Computed values

r²SCAN+rVV10 shifted to the HSE06 gap gives K₃Sm₂ErTe₆ in C2/m (remark: 4f levels left out) a calculated energy difference ΔE (absorption onset minus band gap) of 0.91 eV, an optical absorption edge at 10 μm⁻¹ (direct transitions only) of 2.88 eV, a direct-transition absorption coefficient α(589 nm) of 0.00 per μm and a photovoltaic efficiency limit of a 0.5 μm film from direct optical transitions of 4.6 %. r²SCAN+rVV10 shifted to the HSE06 gap predicts that BaCeCuTeS₂ in Cmcm has a calculated energy difference ΔE (absorption onset minus band gap) of 1.16 eV, an optical absorption edge at 10 μm⁻¹ (direct transitions only) of 3.69 eV, a direct-transition absorption coefficient α(589 nm) of 0.24 per μm and a photovoltaic efficiency limit of a 0.5 μm film from direct optical transitions of 8.5 %. r²SCAN shifted to the HSE06 gap predicts that Rb₄RuO₅ in C2 has a calculated energy difference ΔE (absorption onset minus band gap) of 0.06 eV, an optical absorption edge at 10 μm⁻¹ (direct transitions only) of 3.53 eV, a direct-transition absorption coefficient α(589 nm) of 0.00 per μm and a photovoltaic efficiency limit of a 0.5 μm film from direct optical transitions of 7.0 %. r²SCAN+rVV10 shifted to the HSE06 gap predicts that Mo2SBr2 in Cmcm has a calculated energy difference ΔE (absorption onset minus band gap) of 0.00 eV, an optical absorption edge at 10 μm⁻¹ (direct transitions only) of 2.55 eV, a direct-transition absorption coefficient α(589 nm) of 6.9 per μm and a photovoltaic efficiency limit of a 0.5 μm film from direct optical transitions of 26.4 %. r²SCAN shifted to the HSE06 gap gives Rb₂CdPu₃O₁₂ in P1 a calculated energy difference ΔE (absorption onset minus band gap) of 0.01 eV, an optical absorption edge at 10 μm⁻¹ (direct transitions only) of 2.45 eV, a direct-transition absorption coefficient α(589 nm) of 0.00 per μm and a photovoltaic efficiency limit of a 0.5 μm film from direct optical transitions of 14.1 %. r²SCAN+rVV10 shifted to the HSE06 gap predicts that ordered Rb₁.₅Na₀.₅PuSe₃ in C2/m has a calculated energy difference ΔE (absorption onset minus band gap) of 0.07 eV, an optical absorption edge at 10 μm⁻¹ (direct transitions only) of 2.11 eV, a direct-transition absorption coefficient α(589 nm) of 9.4 per μm and a photovoltaic efficiency limit of a 0.5 μm film from direct optical transitions of 29.4 %. r²SCAN+U+rVV10 shifted to the HSE06 gap gives Ti₃AtCl₇ in Cm a calculated energy difference ΔE (absorption onset minus band gap) of 0.08 eV, an optical absorption edge at 10 μm⁻¹ (direct transitions only) of 1.29 eV, a direct-transition absorption coefficient α(589 nm) of 0.42 per μm and a photovoltaic efficiency limit of a 0.5 μm film from direct optical transitions of 23.7 %. r²SCAN+U shifted to the HSE06 gap predicts that AgNi₂F₆ in P1̄ has a calculated energy difference ΔE (absorption onset minus band gap) of 0.18 eV, an optical absorption edge at 10 μm⁻¹ (direct transitions only) of 2.97 eV, a direct-transition absorption coefficient α(589 nm) of 1.1 per μm and a photovoltaic efficiency limit of a 0.5 μm film from direct optical transitions of 17.5 %.